AlB3PSb3 (No. 160) by PET-OMAD-S (machine-learned potential) => lowest optical phonon at the zone centre (negative if imaginary) 53.41 cm⁻¹
Ir3Sc2Zr2 (No. 166) by DFT (r2SCAN) => reflectance (450 nm) 40 %, reflectance (550 nm) 50 %, reflectance (633 nm) 53 %, reflectance (650 nm) 53 %